1. PmGdO2I2 (space group P4mm, No. 99): r²SCAN+rVV10 absolute local spin moment on Gd with SOC included and the 4f moments of Pm omitted 6.83 Bohr magnetons